First-principles data

r2SCAN+rVV10 run on titanium selenide (TiSe) (space group P2_1/m) finished: shortest Ti–Se distance = 2.59 Å
r2SCAN+rVV10 run on C14H10BrNO2 (space group Cc) finished: 2p orbital population per C atom (occupied states) = 2.7, VBM-referenced center of mass of the occupied C 2p partial DOS = -5.07 eV, 1s orbital population per H atom (occupied states) = 0.7, VBM-referenced center of mass of the occupied H 1s partial DOS = -5.96 eV, 2p orbital population per O atom (occupied states) = 4.5, VBM-referenced center of mass of the occupied O 2p partial DOS = -4.21 eV